Simulation summary

We ran r2SCAN on the 155Gd Mössbauer spectrum of CeGdO2Te [I4mm] and found that its gadolinium isomer shift δIS (rel. to source in SmPd3 matrix) is 0.54 mm/s, its Gd Mössbauer quadrupole coupling constant e²qQ is 7.07 mm/s, its zz component of the Gd electric-field-gradient tensor in its principal axis system is 16.1 ×10²¹ V/m² and its Gd-site field-gradient asymmetry parameter is 0.04.
When the 155Gd Mössbauer spectrum of Gd2Si2O7 [P4_12_12] is calculated with r2SCAN, the gadolinium isomer shift δIS (rel. to source in SmPd3 matrix) is 0.52 mm/s, the Gd Mössbauer quadrupole coupling constant e²qQ is -7.84 mm/s, the zz component of the Gd electric-field-gradient tensor in its principal axis system is -17.8 ×10²¹ V/m² and the Gd-site field-gradient asymmetry parameter is 0.80.
When the 155Gd Mössbauer spectrum of GdYO2 [P6_3/mmc] is calculated with r2SCAN, the gadolinium isomer shift δIS (rel. to source in SmPd3 matrix) is 0.06 mm/s, the Gd Mössbauer quadrupole coupling constant e²qQ is -21.60 mm/s, the zz component of the Gd electric-field-gradient tensor in its principal axis system is -49.1 ×10²¹ V/m² and the Gd-site field-gradient asymmetry parameter is 0.01.